DFT results

| Formula | Symmetry | Functional | Remark | Result |
|---|---|---|---|---|
| C₂CuLiN₂ | P3m1 | r²SCAN | - | volume of the conventional unit cell 70.92 Å³; number of formula units Z 1 |
| C₃₁F₉₆P₂S₁₅ | P1 | r²SCAN+rVV10 | - | unit cell volume (144 atoms) 1869 Å³; volume per atom 12.98 Å³ |
| S₂SnTe₂Ti | C2 | HSE | - | cell volume V 480.1 Å³; number of formula units Z 2 |
| Bi₆C₁₄Cs₂Pb | P-3 | r²SCAN+rVV10 | - | volume of the conventional unit cell 494.0 Å³; number of atoms in the cell 23; volume per atom 21.48 Å³ |
| intermetallic TaFe₂ | Fd-3m | GGA-PBEsol | - | volume of the unit cell 301.0 Å³; number of formula units Z 8 |
| intermetallic Co₃Cu₂NiAl₆ | Pm | EAM (force field) | - | cell volume 159.5 Å³; number of formula units Z 1 |
| ordered Mg₀.₂₅Zn₀.₇₅S | P3m1 | MACE-MPA-0 (machine-learned potential) | - | cell volume 167.8 Å³; number of atoms in the cell 8 |
| ZrW3B4 | Pmm2 | GGA-PBEsol | - | volume of the unit cell 86.99 Å³; number of atoms in the cell 8; volume per atom 10.87 Å³ |
| intermetallic ZrPd₈ | Immm | PET-MAD-S 1.6 (machine-learned potential) | - | cell volume V 279.9 Å³; number of formula units Z 2; volume per atom 15.55 Å³ |
| Ag₆AlIn₅O₁₂ (silver aluminum indium oxide) | P-31m | MACE-MPA-0 (machine-learned potential) | - | unit cell volume (Z = 1) 353.6 Å³ |
| ordered CrTe₀.₇₅Se₁.₂₅ | R3 | HSE | doubtful | volume of the conventional unit cell (hexagonal axes, 36 atoms) 806.9 Å³; volume per atom 22.41 Å³ |
| intermetallic MnRu₆Ga₅ | Cmmm | r²SCAN | - | volume of the unit cell 321.8 Å³; number of formula units Z 2 |
| rock-salt HfN | - | MACE-MPA-0 (machine-learned potential) | - | unit cell volume (Z = 4) 93.18 Å³ |
| Al2BiSbO8 | Cmmm | r²SCAN+rVV10 | - | unit cell volume (Z = 2) 254.4 Å³ |
| intermetallic Fe₃Zn | Pm-3m | HSE | - | unit cell volume (4 atoms) 51.77 Å³ |
| ordered Ga₀.₅Al₀.₅P | F-43m | GGA-PBEsol | - | unit cell volume (64 atoms) 1299 Å³; volume per atom 20.30 Å³ |